compound; symmetry; method; energy difference between the n-type and p-type doping limits [eV]
CsDyZnSe3; Cmcm; derived from HSE06, and from the study of doping limits (r²SCAN+rVV10, against HSE06's band edges); 2.69
10H-silicon carbide; P3m1; derived from HSE06, and from the study of doping limits (r²SCAN, against HSE06's band edges); 5.11